When BeSiTe4Tl2 (space group Fmm2) is calculated with PET-OMat-S (machine-learned potential), the unit cell volume is 2926 Å³ and the number of formula units Z is 12. When Cl31Re8Se8Te8Tl (space group P1) is calculated with HSE06+D3, the unit cell volume is 1488 Å³ and the number of atoms in the cell is 56. We ran r2SCAN+rVV10 on Cs3PtRbTe (space group Pmn21) and found that its unit cell volume is 512.0 Å³ and its number of atoms in the cell is 12. We ran DFT-r2SCAN on N2SiZn (space group I-42d) and found that its unit cell volume (16 atoms) is 163.6 Å³ and its volume per atom is 10.23 Å³. We ran DFT-r2SCAN on AsKSn (space group P63mc) and found that its unit cell volume is 190.0 Å³ and its number of atoms in the cell is 6. When Co2Ge3La2PbSi2 (space group Ima2) is calculated with DFT-r2SCAN, the unit cell volume is 768.8 Å³, the number of formula units Z is 4 and the volume per atom is 19.22 Å³. We ran DFT-PBEsol on TiTa (space group P4/mmm) and found that its unit cell volume is 34.67 Å³ and its number of formula units Z is 1. When Co2Ir3Ru2 (space group C2/m) is calculated with DFT-PBEsol, the unit cell volume (Z = 2) is 180.1 Å³ and the volume per atom is 12.86 Å³. When ordered Hf0.25Ti0.75WAs2 (space group Cm) is calculated with DFT-PBEsol, the unit cell volume (32 atoms) is 531.7 Å³ and the volume per atom is 16.62 Å³. We ran DFT-PBEsol on Ca3Au2Bi2 (space group Cmmm) and found that its unit cell volume (14 atoms) is 364.8 Å³ and its volume per atom is 26.06 Å³. When CaFe11O16 (space group C222) is calculated with r2SCAN+U, the unit cell volume (Z = 2) is 630.6 Å³. When AlCCrNb (space group P63mc) is calculated with MACE-MPA-0 (machine-learned potential), the unit cell volume is 103.9 Å³ and the number of atoms in the cell is 8. We ran DFT-r2SCAN on Pd6TiW (space group P63/mmc) and found that its unit cell volume is 237.1 Å³ and its number of formula units Z is 2. When InFeI3 (space group C2/m) is calculated with rev-vdW-DF2, the unit cell volume is 759.8 Å³ and the number of atoms in the cell is 20. When CaCoP2Rh (space group I-4m2) is calculated with r2SCAN+rVV10, the unit cell volume (10 atoms) is 148.4 Å³. When Al2Mn3PdZr2 (space group P3m1) is calculated with MACE-MPA-0 (machine-learned potential), the unit cell volume is 132.5 Å³ and the number of formula units Z is 1. When Ir2TlPb2 (space group P-3m1) is calculated with DFT-PBEsol, the unit cell volume (5 atoms) is 106.9 Å³. When MgAgGaSe2S (space group P1) is calculated with DFT-HSE06, the unit cell volume (Z = 2) is 293.2 Å³. We ran DFT-r2SCAN on Mn2Ti Laves phase and found that its unit cell volume (Z = 4) is 147.8 Å³ and its volume per atom is 12.32 Å³. When GdO3V (space group Pnma) is calculated with DFT-r2SCAN, the unit cell volume (Z = 4) is 229.8 Å³ and the volume per atom is 11.49 Å³. When ilmenite O3SnZn is calculated with DFT-PBEsol, the unit cell volume (hexagonal axes) is 342.9 Å³, the number of formula units Z is 6 and the volume per atom is 11.43 Å³. We ran r2SCAN+rVV10 on Ag2BaS4Sn (space group I222) and found that its unit cell volume is 395.7 Å³, its number of formula units Z is 2 and its volume per atom is 24.73 Å³. When SnO (space group Pnma) is calculated with r2SCAN+rVV10, the unit cell volume (8 atoms) is 153.0 Å³. We ran r2SCAN+rVV10 on Ag2SiTe3 (space group Imm2) and found that its unit cell volume is 359.3 Å³ and its number of atoms in the cell is 12. We ran PET-OMat-S (machine-learned potential) on Co3Mn4Pd (space group P4/mmm) and found that its unit cell volume (Z = 1) is 100.1 Å³. We ran rVV10 on I6LuSb (space group C2) and found that its unit cell volume is 663.7 Å³, its number of atoms in the cell is 16 and its volume per atom is 41.48 Å³. When CoRh2W (space group Ama2) is calculated with DFT-HSE06 (remark: doubtful), the unit cell volume (Z = 4) is 215.2 Å³. We ran PBE+D3 on H2LiN (space group I-4) and found that its unit cell volume is 245.3 Å³ and its number of formula units Z is 8. We ran DFT-PBE on C5PbSi4 (space group R3m) and found that its unit cell volume (hexagonal axes) is 358.3 Å³, its number of formula units Z is 3 and its volume per atom is 11.94 Å³. When Li2RaS4Sn (space group I-42m) is calculated with DFT-r2SCAN, the unit cell volume is 399.8 Å³ and the number of formula units Z is 2. When AsGeH3O6 (space group P63) is calculated with r2SCAN+rVV10, the unit cell volume is 191.8 Å³, the number of formula units Z is 2 and the volume per atom is 8.720 Å³. When HgSe2TeZn2 (space group Cm) is calculated with DFT (LDA), the unit cell volume is 307.2 Å³, the number of formula units Z is 2 and the volume per atom is 25.60 Å³.